DFT results

1. tetragonal SrMnIrGe2 in #119: r2SCAN resistivity times mean free path along worst axis 90.3 ×10⁻¹⁶ Ω m²
2. orthorhombic CaCuAg2Al2 in #65: r2SCAN resistivity times mean free path along worst axis 21.7 ×10⁻¹⁶ Ω m²
3. YMg2ZrAu4 in P4/mmm: r2SCAN resistivity times mean free path along worst axis 11.6 ×10⁻¹⁶ Ω m²
4. rhombohedral Y3HfRu4 in #166: r2SCAN resistivity times mean free path along worst axis 10.7 ×10⁻¹⁶ Ω m²